formula & symmetry & theory & result \\
\hline
Li₂FCl & P4/mmm & PBE+D3(BJ) & cell volume 50.33 Å³; number of formula units Z 1; volume per atom 12.58 Å³ \\
Ca4H3F5 & P-43m & r2SCAN & cell volume (12 atoms) 161.0 Å³ \\
MgZnHf₂O₆ & R3 & SevenNet-l3i5 (machine-learned potential) & cell volume (hexagonal axes) 355.1 Å³; number of atoms in the cell 30 \\
Ni5RuAl6 & Cmmm & PBEsol & cell volume 288.0 Å³; number of atoms in the cell 24 \\
In₂AlF₆ & C2/m & SevenNet-l3i5 (machine-learned potential) & cell volume 288.4 Å³; number of formula units Z 2; volume per atom 16.02 Å³ \\
VWSi & P-62m & PBEsol & cell volume 124.9 Å³; number of formula units Z 3; volume per atom 13.88 Å³ \\
FeB-type TiSi & Pnma & LDA & cell volume (Z = 4) 113.5 Å³ \\
CsKTeSe & P3m1 & MS1 & cell volume 185.9 Å³; number of atoms in the cell 4 \\
GaAl3As2PSb & Pm & BEEF-vdW & cell volume 197.4 Å³; number of formula units Z 1; volume per atom 24.68 Å³ \\
Sc₄CB & P2/m & HSE06 & cell volume 115.1 Å³; number of atoms in the cell 6 \\
W2MoO7 & P21 & r2SCAN & cell volume (40 atoms) 461.6 Å³ \\
Pb₂SeTe & P3m1 & SG4 & cell volume (4 atoms) 154.2 Å³ \\